Computed values

Formula  Space group  System  Method  Remark  Result
RhPdZnGa  F-43m  (110) surface, 12.7 Å film  vdW-DF3-opt1  doubtful: it includes the strain energy of another functional's geometry  γ_surf 1.46 J/m2
(001) orthorhombic SrAg2InGe surface  Imm2  Ag termination above In  DFT (r2SCAN)  -  E_vac − E_F 3.78 eV
YIr2Si2  I4/mmm  -  DFT (r2SCAN)  -  mean ε2 over 800–2500 nm (interband only, no Drude term) 23
trigonal Nb3SI6Br  P3m1  -  r2SCAN+rVV10  -  computed bandgap energy 0.66 eV
orthorhombic MgZr3  Pmmn  -  DFT (r2SCAN)  -  imaginary dielectric function ε_2 (interband only) at 0.5 eV 75; imaginary dielectric function ε_2 (interband only) at 0.75 eV 58; imaginary dielectric function ε_2 (interband only) at 1 eV 48; imaginary dielectric function ε_2 (interband only) at 1.25 eV 40; imaginary dielectric function ε_2 (interband only) at 1.5 eV 29; imaginary dielectric function ε_2 (interband only) at 2 eV 24
monoclinic strontium selenite  P2_1/m  N incorporated on the O sublattice, 2e site (0.83, 0.25, 0.89)  hybrid DFT (HSE06)  -  (+/0) donor level above the valence band 1.81 eV; (+/0) donor level below the conduction band 3.34 eV; (0/-) acceptor level above the valence band 2.10 eV; (0/-) acceptor level below the conduction band 3.05 eV
triclinic Sb2Se  P1  -  r2SCAN+rVV10  -  in-plane conduction-band effective mass 0.31 mₑ; density of states effective mass for electrons 0.42 mₑ; effective density of states in the conduction band at 300 K 6.8e+18 per cm³; energy separation to the next conduction band 0.57 eV; hole effective mass 0.28 mₑ; in-plane hole effective mass 0.44 mₑ
rhombohedral EuNpP2  R-3m  -  DFT (r2SCAN)  -  imaginary dielectric function ε_2 (interband only) at 3 eV 8.4; imaginary dielectric function ε_2 (interband only) at 5 eV 6.1
NbPt2  Fd-3m  -  hybrid DFT (HSE06)  -  computed bandgap energy 0.00 eV
PrCoAl4  Pmma  electrons  r2SCAN + spin-orbit coupling  The undoped crystal's own electrons and holes change the coefficient by 10 μV/K or more up to 10²¹ per cm³ at 300 K, up to 10²¹ at 600 K and up to 10²¹ at 900 K, and the second set's often at heavier doping and lower temperature too. Those values hang on the overlap, and on giving electrons and holes the same relaxation time. In the DFT code and without spin-orbit coupling, HSE06 gives these bands no gap  maximum power factor per unit relaxation time (PF/τ) at 300 K 2.9 ×10¹⁰ W/(m K² s); maximum power factor per unit relaxation time (PF/τ) at 600 K 5.3 ×10¹⁰ W/(m K² s); maximum power factor per unit relaxation time (PF/τ) at 900 K 4.9 ×10¹⁰ W/(m K² s)
(2-10) triclinic La5Th3Ge6 surface  P1  -  DFT (r2SCAN)  -  γ_surf 1.07 J/m2
roterbärite (BiCuPdSe3)  -  Ni incorporated on the Cu sublattice, growth conditions most conducive to defect formation  r2SCAN with HSE06 band edges  further charges may be stable  ΔH_f (E_F = E_VBM + E_g/2) 0.27 eV